With MACE-MPA-0 (machine-learned potential), we obtain for tetragonal BiNaTe2 (I41/amd, tetragonal) a volume of the conventional unit cell of 529.6 Å³, a number of atoms in the cell of 16 and a volume per atom of 33.10 Å³.
With r2SCAN+rVV10, we obtain for BaTm2Te4 (Pnma) a unit cell volume (Z = 4) of 959.3 Å³.
Calculations on hexagonal Ti3NbO8 (P63mc, hexagonal) with SevenNet-l3i5 (machine-learned potential) yield a volume of the unit cell (Z = 2) of 292.1 Å³ and a volume per atom of 12.17 Å³.
Calculations on CoF2 (Fm-3m) with r2SCAN+U yield a unit-cell volume (12 atoms) of 123.6 Å³.
With DFT (LDA), we obtain for W3Se3S2Te (Cm) a cell volume of 350.0 Å³ and a number of atoms in the cell of 18.
With PET-OMAD-S (machine-learned potential), we obtain for tetragonal WMoSrBaO8 (I-4, tetragonal) a unit-cell volume (24 atoms) of 370.7 Å³.
With DFT (PBE), we obtain for tetragonal Ir4Ce2Si3P (P4mm, tetragonal) a unit-cell volume of 167.8 Å³, a number of atoms in the cell of 10 and a volume per atom of 16.78 Å³.
With DFT (r2SCAN), we obtain for CaCu2Ga2 (I4/mmm) a volume of the unit cell of 176.1 Å³ and a number of atoms in the cell of 10.